Simulation summary

| compound | symmetry | case | method | result |
|---|---|---|---|---|
| α-SrTa2O6 (101)/cubic Cs2TeCl6 (111) | - | - | r2SCAN+rVV10 | work of separation (WoS) 0.61 J/m2; minimum distance across the interface d_min 2.89 Å; interface dipole potential -0.63 eV |
| SrMg9Ga3 | C2/m, monoclinic | - | r²SCAN | per-atom electron population of the occupied Ga(4s) states 1.6; occupied Ga 4s band center relative to the Fermi level -6.20 eV; per-atom electron population of the occupied Ga(4p) states 3.4; occupied Ga 4p band center relative to the Fermi level -2.68 eV |
| RbMgUTe3 | P21/m | - | r2SCAN+rVV10 | μ_0M_s 0.15 T |
| CaBe8Cd7Ge16P32 | I-4, tetragonal | (110) surface | r²SCAN | specific surface energy 0.8 J/m2 |
| Na2AcIrO6 | P21/c | - | r²SCAN | mean atomic volume 14 Å³ per atom |
| RbAmO2(CO3) | P63/mmc, hexagonal | - | r²SCAN | Bader partial charge averaged over Rb sites 0.90 e; Bader partial charge averaged over Am sites 2.38 e; Bader partial charge averaged over C sites 2.35 e; Bader partial charge averaged over O sites -1.13 e |
| Ni6CuZn3 | P21/m, monoclinic | - | r²SCAN | Ni 3d projected DOS at the Fermi level (states/eV per Ni atom) 0.83; Cu 3d projected DOS at the Fermi level (states/eV per Cu atom) 0.18; Zn 3d projected DOS at the Fermi level (states/eV per Zn atom) 0.010 |
| Ba2BiScO5 | Cmc21, orthorhombic | - | r²SCAN | spontaneous polarization P_s 41.5 μC/cm2; upper bound on the polarization switching barrier 93.8 meV/atom; potential-well depth of the polar phase (upper limit) 93.8 meV/atom; upper limit of the intrinsic coercive field 33.6 MV/cm; total-energy difference E(nonpolar reference) − E(polar) 93.8 meV/atom |
| Rb3Ta(O2)4 (rubidium tetraperoxotantalate) | I-42m, tetragonal | (101) surface, terminated by a half layer of Rb, with O beneath, from the bulk band edges | r²SCAN | surface ionisation energy 4.1 eV |
| CeBi2O4Te | P4/mmm | - | r2SCAN+U | interband contribution to ε_2 at 0.5 eV 2.0; interband contribution to ε_2 at 0.75 eV 3.0; interband contribution to ε_2 at 1 eV 3.0; interband contribution to ε_2 at 1.25 eV 3.9; interband contribution to ε_2 at 1.5 eV 3.4; interband contribution to ε_2 at 2 eV 5.7 |
| Pd6In3Tl2Ga | Cmmm, orthorhombic | - | r²SCAN | mean atomic volume 18 Å³ per atom |
| Ag3BiCd2O6 | C2/m | at 300 K | r²SCAN | phonon frequency below which 50% of the heat is carried 27 cm^-1; phonon frequency below which 90% of the heat is carried 140 cm^-1 |